DFT results

With HSE06, we obtain for the (100) surface plane of orthorhombic GaIrSc [Pnma] (thickness t = 9.5 Å) (remark: doubtful: it includes the strain energy of another functional's geometry) a surface energy σ of 1.6 J m⁻².
With r2SCAN shifted to the HSE06 gap, we obtain for monoclinic ordered Mg1.5Zn1.5As2 [Cm] a computed blueshift of the absorption onset from the bandgap of 0.32 eV, an optical absorption edge at 10 μm⁻¹ (direct transitions only) of 2.11 eV, an optical absorption coefficient for vertical transitions at a wavelength of 589 nm of 9.7 per μm and a theoretical maximum power conversion efficiency of a 0.5 μm thick solar cell from direct absorption of 24.4 %.
With strained cells' levels (r2SCAN, without spin-orbit coupling), we obtain for tetragonal Cd4SSeTe2 [I-42m] a deformation potential Ξ of the conduction band of 3.9 eV.
With r2SCAN, we obtain for Y3Pd2Cu4 [C2/m] a CIELAB lightness L* of 75, a CIE a* of 4, a CIE 1976 b* coordinate of 0.00 and a metric chroma C*_ab of 4.
With r2SCAN, we obtain for the (131) surface plane of monoclinic Mg6SSe5 [C2/m] (outermost layer Mg6SSe5, subsurface Mg6SSe5) an out-of-plane displacement of outer magnesium atoms (positive away from the slab centre) of -0.14 Å, an out-of-plane displacement of outer selenium atoms (positive away from the slab centre) of 0.11 Å and an out-of-plane displacement of outer sulfur atoms (positive away from the slab centre) of -0.04 Å.
Calculations on Na on Li's site in beta-Li3PO4 [Pmn21] (site 2a at 0 0.16 0, in the growth that favours it most) with r2SCAN with HSE06 band edges yield a formation energy at the VBM for charge state 0 of 0.27 eV.
With r2SCAN+rVV10, we obtain for K5USe5 [C2/m] a splitting between the top valence band and the next same-spin band of 0.00 eV.
Calculations on cubic Fe2Y [Fd-3m] with PET-OMat-S (machine-learned potential) (remark: without LO-TO splitting) yield a maximum zone-center phonon frequency (no LO-TO splitting) of 228 cm^-1.
Calculations on a W dopant on a La site in amorphous La2O3 (average over sites) with HSE06 (remark: this method missed its lab check; a learned potential made the glass; only 1 of 4 sites gave a value) yield an E_t − E_V, vertical transition +1 → 0 of 4.70 eV, a vertical charge transition level below the CBM, charge +1 to 0 of 0.12 eV, an E_t − E_V, vertical transition 0 → -1 of 4.94 eV and a vertical charge transition level below the CBM, charge 0 to -1 of -0.12 eV.
Calculations on monoclinic Ga2Mg8Ni [C2/m] with r2SCAN yield a minimum Mg–Ni interatomic distance of 2.59 Å and a minimum Mg–Ga interatomic distance of 2.80 Å.
With r2SCAN, we obtain for orthorhombic Ag2CuNiSn2 [Immm] a volume per atom of 18 A^3/atom.
With r2SCAN, we obtain for Sc2Ni3Ge [P63/mmc] a CIELAB lightness L* of 79, a CIE a* of -1, a CIE 1976 b* coordinate of 2 and a metric chroma C*_ab of 2.